DFT results

wurtzite gallium(III) nitride [P6_3mc], complex formed by a substitutional C impurity at the N site and a substitutional Ca impurity at the Ga site (C_{N}–Ca_{Ga}) | HSE06 (remark: C_N–Ca_Ga(+4) may not be converged) | (4+/2+) thermodynamic transition level above the valence band edge: 0.66 eV | (4+/2+) thermodynamic transition level below the conduction band edge: 2.54 eV